Q: What does r2SCAN give for Sr₃NiC₄ (C2/m, No. 12)?
A: The minimum C–C interatomic distance is 1.30 Å, the minimum Ni–C interatomic distance is 1.79 Å and the minimum Sr–C interatomic distance is 2.73 Å.

Q: What does r2SCAN give for La₃FeZn (C2/m, No. 12)?
A: The minimum Fe–Fe interatomic distance is 2.39 Å, the minimum La–Fe interatomic distance is 2.98 Å and the minimum La–Zn interatomic distance is 3.17 Å.

Task: estimate the r²SCAN+rVV10 result for K5Sb2As2 (C2/m).
Answer: minimum Sb–As interatomic distance 2.60 Å and minimum K–As interatomic distance 3.40 Å

Task: estimate the r2SCAN result for Sr₂Zn₂SnSi (P6̄m2, No. 187).
Answer: minimum Zn–Si interatomic distance 2.57 Å, minimum Zn–Sn interatomic distance 2.57 Å and minimum Sr–Zn interatomic distance 3.38 Å